When TlRbKI$_3$ (space group C2/c, No. 15) is calculated with SOGGA, the volume of the conventional unit cell is 1048 Å³ and the number of formula units Z is 4. When PdLaCa (space group Cmcm, No. 63) is calculated with HSE06, the conventional cell volume is 386.1 Å³, the number of atoms in the cell is 12 and the volume per atom is 32.17 Å³. We ran PBE on Li$_2$KBSe$_3$ (space group P2$_1$/m, No. 11) and found that its unit cell volume is 401.5 Å³ and its number of formula units Z is 2. We ran LDA on Sn$_3$S$_2$Se (space group P$\bar{3}$m1, No. 164) and found that its volume of the conventional unit cell is 146.9 Å³ and its number of atoms in the cell is 6. We ran r2SCAN on BiSc$_2$Y$_2$P (space group I4mm, No. 107) and found that its unit cell volume is 288.5 Å³ and its number of formula units Z is 2. When Sr2SiSe4 (space group P21/m) is calculated with r2SCAN, the unit cell volume is 393.7 Å³ and the number of formula units Z is 2. When Ba2Mn2Sb3Bi (space group I4mm) is calculated with PET-OMat-S (machine-learned potential), the conventional cell volume is 502.3 Å³, the number of atoms in the cell is 16 and the volume per atom is 31.39 Å³. We ran r2SCAN on LiB4Se3 (space group R-3) and found that its unit cell volume (hexagonal axes, Z = 6) is 796.8 Å³ and its volume per atom is 16.60 Å³. When GaB$_3$PSb$_2$As (space group Pm, No. 6) is calculated with PBEsol, the unit cell volume (8 atoms) is 136.3 Å³ and the volume per atom is 17.03 Å³. We ran PBE on Nb2Cd (space group Fmmm) and found that its volume of the unit cell is 227.9 Å³, its number of formula units Z is 4 and its volume per atom is 18.99 Å³. We ran r2SCAN on FeGa2Te4 (space group P-42m) (remark: not the ground state) and found that its cell volume (Z = 1) is 215.2 Å³ and its volume per atom is 30.74 Å³. When AgSn3Se4 (space group Cmmm) is calculated with r2SCAN+rVV10, the conventional cell volume is 395.4 Å³ and the number of atoms in the cell is 16. We ran r2SCAN+rVV10 on Al$_8$Pd$_2$NiCoFe$_4$ (space group P4/mmm, No. 123) and found that its volume of the unit cell (16 atoms) is 200.3 Å³ and its volume per atom is 12.52 Å³. We ran r2SCAN+U+rVV10 on Sn$_2$Mn$_2$O$_5$ (space group P$\bar{1}$, No. 2) and found that its unit-cell volume is 981.4 Å³ and its number of atoms in the cell is 72. When ReCl$_3$ (rhenium(III) chloride) (space group R$\bar{3}$m, No. 166) is calculated with BLYP (remark: it relaxed far from the starting structure), the volume of the unit cell (hexagonal axes) is 3945 Å³ and the number of atoms in the cell is 72. When TiSe$_3$ (titanium triselenide) (space group P2$_1$/m, No. 11) is calculated with optB86b-vdW, the cell volume V is 170.4 Å³ and the number of atoms in the cell is 8.